## Mg2Cu3Si [P63/mmc]
PBEsol results
smallest principal value of the phonon-limited resistivity tensor at 300 K: 4.29 μΩ·cm
resistivity anisotropy ρ_max/ρ_min: 2.31
electron-phonon resistivity at 77 K in the Ziman approximation: 0.76 μΩ·cm
temperature coefficient of resistivity (TCR) due to electron-phonon scattering at 300 K: 0.389 % per K
Drude scattering time τ at 300 K: 24.6 fs
plasma frequency (PBEsol): 5.36 eV